{"compound": "MnFeP2O8", "space_group": "P21/m, monoclinic", "method": "HSE06", "calculated least direct gap [eV]": 2.71}
{"compound": "ZrSr2F8", "space_group": "I-42m, tetragonal", "method": "r2SCAN shifted to the HSE06 gap", "refractive index at long wavelengths": 1.48, "electronic permittivity": 2.18, "refractive index at 589 nm": 1.49, "birefringence at long wavelengths": 0.000, "birefringence at 589 nm": 0.000, "Abbe number": 90}
{"compound": "Na2Cs2B10O17", "space_group": "C2/c, monoclinic", "method": "a photodiode's simulation (drift-diffusion, with HSE06's gap and AMSET on r2SCAN's bands)", "bandwidth-efficiency product [GHz]": 0.00, "quantum efficiency at 193 nm [%]": 0.00}
{"compound": "FeNiP", "space_group": "P4/nmm", "method": "HSE06", "remark": "doubtful: it includes the strain energy of another functional's geometry", "energy of formation [eV/atom]": -0.32}